Q: What does DFT-r2SCAN give for antiperovskite Ce3InC?
A: The volume of the unit cell (5 atoms) is 128.4 Å³.

Task: estimate the DFT-PBEsol result for ZrMoRu2As2 in P21/m.
Answer: unit cell volume 183.1 Å³ and number of formula units Z 2

Q: What does SevenNet-l3i5 (machine-learned potential) give for MoAl12 in Im-3?
A: The cell volume V (26 atoms) is 436.2 Å³.

Task: estimate the DFT-PBEsol result for SnGe in C2/m.
Answer: unit cell volume 180.5 Å³ and number of formula units Z 4